{"formula": "monoclinic La3Zr7Ir4", "sg": "C2/m", "xc": "r2SCAN", "La 5d orbital occupancy per atom": 2.3, "occupied La 5d band center relative to the Fermi level [eV]": -1.91, "La 4f orbital occupancy per atom": 0.2, "occupied La 4f band center relative to the Fermi level [eV]": -1.63, "Zr 4d orbital occupancy per atom": 3.0, "occupied Zr 4d band center relative to the Fermi level [eV]": -1.96}
{"formula": "triclinic C35H33NO4S", "sg": "P1", "xc": "r2SCAN+rVV10", "C 2p orbital occupancy per atom": 2.9, "VBM-referenced center of mass of the occupied C 2p partial DOS [eV]": -4.63, "H 1s orbital occupancy per atom": 0.7, "VBM-referenced center of mass of the occupied H 1s partial DOS [eV]": -5.34, "O 2p orbital occupancy per atom": 4.7, "VBM-referenced center of mass of the occupied O 2p partial DOS [eV]": -3.53}
{"formula": "tetragonal Hf2Fe5SiB2", "sg": "P4/mbm", "xc": "r2SCAN", "B 2p orbital occupancy per atom": 2.7, "occupied B 2p band center relative to the Fermi level [eV]": -3.94}
{"formula": "cubic GdVF6", "sg": "Fm-3m", "xc": "r2SCAN+U", "Gd 5d orbital occupancy per atom": 0.9, "VBM-referenced center of mass of the occupied Gd 5d partial DOS [eV]": -5.25, "Gd 4f orbital occupancy per atom": 7.1, "VBM-referenced center of mass of the occupied Gd 4f partial DOS [eV]": -3.62, "V 3d orbital occupancy per atom": 2.9, "VBM-referenced center of mass of the occupied V 3d partial DOS [eV]": -2.34}
{"formula": "hexagonal (NH4)2MnF6", "sg": "P63mc", "xc": "r2SCAN+U+rVV10", "N 2p orbital occupancy per atom": 4.2, "VBM-referenced center of mass of the occupied N 2p partial DOS [eV]": -5.43, "H 1s orbital occupancy per atom": 0.4, "VBM-referenced center of mass of the occupied H 1s partial DOS [eV]": -5.49, "Mn 3d orbital occupancy per atom": 4.6, "VBM-referenced center of mass of the occupied Mn 3d partial DOS [eV]": -3.01}
{"formula": "BaAg2SiSe3S", "sg": "Cm", "xc": "r2SCAN+rVV10", "Ag 4d orbital occupancy per atom": 9.9, "VBM-referenced center of mass of the occupied Ag 4d partial DOS [eV]": -4.09, "Ba 5p orbital occupancy per atom": 6.0, "VBM-referenced center of mass of the occupied Ba 5p partial DOS [eV]": -13.53, "Si 3p orbital occupancy per atom": 2.3, "Se 4p orbital occupancy per atom": 4.9}
{"formula": "orthorhombic Mo2Ni6Ir", "sg": "Fmmm", "xc": "r2SCAN", "Mo 4d orbital occupancy per atom": 5.3, "occupied Mo 4d band center relative to the Fermi level [eV]": -3.40, "Ni 3d orbital occupancy per atom": 8.8, "occupied Ni 3d band center relative to the Fermi level [eV]": -2.08, "Ir 5d orbital occupancy per atom": 7.9, "occupied Ir 5d band center relative to the Fermi level [eV]": -4.10}
{"formula": "tetragonal Y2Pt9In", "sg": "P4/mmm", "xc": "r2SCAN", "Y 4d orbital occupancy per atom": 2.2, "occupied Y 4d band center relative to the Fermi level [eV]": -3.35, "Pt 5d orbital occupancy per atom": 9.0, "occupied Pt 5d band center relative to the Fermi level [eV]": -3.05, "In 5s orbital occupancy per atom": 1.2, "occupied In 5s band center relative to the Fermi level [eV]": -6.22}
{"formula": "monoclinic Sr2AmRuO6", "sg": "P21/c", "xc": "r2SCAN", "O 2p orbital occupancy per atom": 4.9, "occupied O 2p band center relative to the Fermi level [eV]": -3.88}
{"formula": "tetragonal MgHfGa6", "sg": "P4/mmm", "xc": "r2SCAN", "Hf 5d orbital occupancy per atom": 3.3, "occupied Hf 5d band center relative to the Fermi level [eV]": -2.70, "Ga 4s orbital occupancy per atom": 1.1, "occupied Ga 4s band center relative to the Fermi level [eV]": -6.24, "Ga 4p orbital occupancy per atom": 2.1, "occupied Ga 4p band center relative to the Fermi level [eV]": -4.05}
{"formula": "cubic CuMn4InSe8", "sg": "F-43m", "xc": "r2SCAN", "Cu 3d orbital occupancy per atom": 9.7, "occupied Cu 3d band center relative to the Fermi level [eV]": -2.36, "In 5s orbital occupancy per atom": 1.0, "occupied In 5s band center relative to the Fermi level [eV]": -7.01, "In 5p orbital occupancy per atom": 1.6, "Mn 3d orbital occupancy per atom": 5.3}
{"formula": "Sc2Ni4AlGe3", "sg": "P-4m2", "xc": "r2SCAN", "Ge 4s orbital occupancy per atom": 1.4, "occupied Ge 4s band center relative to the Fermi level [eV]": -9.44, "Ge 4p orbital occupancy per atom": 3.2, "occupied Ge 4p band center relative to the Fermi level [eV]": -3.70}
{"formula": "orthorhombic Hf3SnC", "sg": "Cmcm", "xc": "r2SCAN", "Hf 5d orbital occupancy per atom": 3.0, "occupied Hf 5d band center relative to the Fermi level [eV]": -2.48, "Sn 5s orbital occupancy per atom": 1.3, "occupied Sn 5s band center relative to the Fermi level [eV]": -8.29, "Sn 5p orbital occupancy per atom": 3.0, "occupied Sn 5p band center relative to the Fermi level [eV]": -3.15}
{"formula": "CrPd3", "sg": "I4/mmm", "xc": "r2SCAN", "Cr 3d orbital occupancy per atom": 4.8, "occupied Cr 3d band center relative to the Fermi level [eV]": -1.79, "Pd 4d orbital occupancy per atom": 9.3, "occupied Pd 4d band center relative to the Fermi level [eV]": -2.79}
{"formula": "orthorhombic Ta6CrRu5", "sg": "Cmmm", "xc": "r2SCAN", "Ta 5d orbital occupancy per atom": 3.8, "occupied Ta 5d band center relative to the Fermi level [eV]": -3.62, "Cr 3d orbital occupancy per atom": 5.3, "occupied Cr 3d band center relative to the Fermi level [eV]": -2.20, "Ru 4d orbital occupancy per atom": 7.3, "occupied Ru 4d band center relative to the Fermi level [eV]": -3.80}
{"formula": "tetragonal Rb4Mg3Br10", "sg": "I4/mmm", "xc": "r2SCAN+rVV10", "Rb 4p orbital occupancy per atom": 6.0, "VBM-referenced center of mass of the occupied Rb 4p partial DOS [eV]": -9.35, "Br 4p orbital occupancy per atom": 5.8, "VBM-referenced center of mass of the occupied Br 4p partial DOS [eV]": -1.44}